Calculated properties

| crystal | space group | case | theory | remark | result |
|---|---|---|---|---|---|
| Ti8Al4CO3 | P-3m1 | - | DFT-r2SCAN | - | mean atoms-in-molecules (AIM) charge on Ti 1.21 e; mean atoms-in-molecules (AIM) charge on Al -0.81 e; mean atoms-in-molecules (AIM) charge on C -2.01 e; mean atoms-in-molecules (AIM) charge on O -1.48 e |
| BaAgF5 | P-1 | holes | r2SCAN + spin-orbit coupling | The undoped crystal's own electrons and holes change the coefficient by 10 μV/K or more up to 10¹⁸ per cm³ at 900 K, and the second set's often at heavier doping and lower temperature too. Those values hang on the gap, and on giving electrons and holes the same relaxation time. r2SCAN usually makes a gap too narrow. HSE06 gives these bands a gap of 2.98 eV | Seebeck coefficient at room temperature and a carrier concentration of 1e+18 cm⁻³ 741 μV/K; Seebeck coefficient at room temperature and a carrier concentration of 1e+19 cm⁻³ 543 μV/K; Seebeck coefficient at room temperature and a carrier concentration of 1e+20 cm⁻³ 345 μV/K; Seebeck coefficient at room temperature and a carrier concentration of 1e+21 cm⁻³ 151 μV/K |
| Ti3Al2Sn | Cmmm | - | DFT-r2SCAN | - | product of resistivity and electron mean free path along the least favourable axis 27.6 ×10⁻¹⁶ Ω m² |
| monoclinic Ni5Ge3(100)/bcc Cr(100) interface | - | - | r2SCAN+rVV10 | - | interfacial work of separation 3.44 J m⁻²; smallest cross-interface atomic separation 2.39 Å; ΔΦ (Ni5Ge3 relative to Cr) 1.03 eV |
| Sc8SiTe4Se3 | R-3m | - | DFT-r2SCAN | - | mean ε2 over 800–2500 nm (interband only, no Drude term) 13 |
| Ra4LaIr3O12 | C2/m | - | DFT-r2SCAN | - | avg. Bader vol. (Ra) 26.5 Å3; avg. Bader vol. (La) 17.2 Å3; avg. Bader vol. (Ir) 11.5 Å3; avg. Bader vol. (O) 13.3 Å3 |
| Sc2Hf5N8 | I4/mmm | - | DFT-r2SCAN | - | density ρ 10.00 g/cm^3; formation energy ΔEcp relative to the most competing phases 48 meV per atom; cohesive energy of the solid 7.16 eV per atom; N(EF) 0.13 per eV per atom |
| Hf0.93Al0.07O1.96 glass | - | - | r2SCAN+rVV10 | a learned potential made the glass | dielectric constant (electronic part) 4.32; static dielectric constant 20.3 |
| columbite-type magnesium niobate | - | magnesium diffusion via vacancies, ion charge: 2, path: the easiest | HSE06 on a learned potential's paths | - | barrier height for migration 1.54 eV |
| C15 TaV2 | Fd-3m | for T = 600 K | DFT-r2SCAN | metallic, and in good metals electrons carry most of the heat; by r2SCAN, their part is 7 W/(m K) at 300 K; the lattice part leaves out scattering by electrons, so may be too high | lattice thermal conductivity (kL) 13 W/(m K); isotopically pure κph 13 W/(m K); lattice thermal conductivity including grain-boundary scattering (100 nm grains) 8.4 W/(m K); lattice thermal diffusivity αL 4.9 mm²/s; heat capacity at constant volume (Cv) 2.72 MJ/(m³ K); heat-capacity-weighted anharmonic phonon linewidth as a percentage of frequency 0.56 |
| Ca2Al2Se5 | Ima2 | - | MS-B86bl | - | heat of formation -1.3 eV per atom |
| ordered Ba0.8Sr0.2O | R-3m | - | DFT-HSE06 | - | theoretical smallest direct gap 3.46 eV; theoretical band-gap energy (incl. SOC) 3.42 eV |